Q: What does BEEF-vdW give for ordered Hf$_{0.5}$Zr$_{0.5}$IrAs (#115)?
A: The unit cell volume is 116.8 Å³, the number of atoms in the cell is 6 and the volume per atom is 19.47 Å³.

Task: estimate the GGA-PBE result for chalcopyrite CdSiAs$_{2}$.
Answer: volume of the unit cell (Z = 4) 396.3 Å³

Task: estimate the HSE result for Sn$_{2}$Ag (#225).
Answer: unit cell volume 307.0 Å³ and number of atoms in the cell 12

Q: What does LDA give for Cu3Sn4 (C2/m)?
A: The cell volume is 264.7 Å³ and the number of atoms in the cell is 14.

Task: estimate the r2SCAN+rVV10 result for SrMnO2 (Cmcm).
Answer: volume of the unit cell 230.6 Å³ and number of formula units Z 4

Task: estimate the LDA result for ZnPtZr$_{4}$ (#12).
Answer: unit cell volume (12 atoms) 228.0 Å³ and volume per atom 19.00 Å³

Q: What does LDA give for 1T-SnS$_{2}$?
A: The volume of the conventional unit cell (Z = 1) is 64.25 Å³.

Q: What does r²SCAN give for CaLaTa2O6 (Fm-3m)?
A: The conventional cell volume (40 atoms) is 520.1 Å³.

Task: estimate the GGA-PBEsol result for NbCsF$_{3}$ (#221).
Answer: cell volume (5 atoms) 80.77 Å³

Task: estimate the SevenNet-l3i5 (machine-learned potential) result for TiHf$_{2}$SiO$_{8}$ (#44).
Answer: unit cell volume (Z = 2) 263.6 Å³ and volume per atom 10.98 Å³

Task: estimate the r²SCAN result for hexagonal Ta$_{5}$Si$_{3}$.
Answer: unit cell volume (16 atoms) 254.6 Å³

Q: What does r2SCAN+rVV10 give for ScGeF$_{7}$ (#4)?
A: The unit cell volume (Z = 2) is 210.1 Å³.

Q: What does HSE give for Y3RuPb3Ge2 (P-62m)?
A: The cell volume V (Z = 1) is 212.5 Å³.

Q: What does OFR2 give for delta-MoN (P63mc)?
A: The unit-cell volume (Z = 8) is 159.4 Å³ and the volume per atom is 9.960 Å³.

Q: What does r²SCAN give for A-site-ordered perovskite V$_{4}$Cu$_{3}$CaO$_{12}$?
A: The conventional cell volume (Z = 2) is 383.2 Å³.

Q: What does SevenNet-l3i5 (machine-learned potential) give for Ni$_{2}$Hf$_{2}$GeSi$_{3}$ (#6) (remark: doubtful: it relaxed to a cell whose proportions differ from the given one's by over 8%)?
A: The unit cell volume is 125.3 Å³ and the number of formula units Z is 1.